First-principles data

C13H14FIN2 in #2 by r²SCAN+rVV10 => calculated least direct gap 3.36 eV, calculated band gap with spin-orbit coupling 3.33 eV
C8H10F3N3O3 in P-1 by HSE06 => calculated least direct gap 4.47 eV, calculated band gap with spin-orbit coupling 4.46 eV
CsSbCl6 in #15 by HSE06 => calculated least direct gap 3.42 eV, calculated band gap with spin-orbit coupling 3.42 eV, calculated least direct gap with spin-orbit coupling 3.42 eV
α-Mg3As2 by HSE06 => calculated least direct gap 2.05 eV, calculated band gap with spin-orbit coupling 1.96 eV; vs experiment: band gap = 2.6 eV (cubic)